Calculated properties

## Li2YScGe2 in P-4m2, temperature: 300
Boltzmann equation in the hybrid HSE06 results
average lattice thermal conductivity at room temperature (HSE06): 9.4 W/(m K)
HSE06 Boltzmann-transport lattice thermal conductivity κl along the poorest-conducting direction at room temperature: 7.88 W/(m K)
κL anisotropy (max/min) at room temperature from the HSE06 phonon BTE: 1.29
HSE06-BTE average phonon linewidth normalized by frequency at room temperature: 0.76 %
ratio of coherences' conductivity κC to total lattice thermal conductivity at room temperature (Boltzmann equation, HSE06): 0.52 %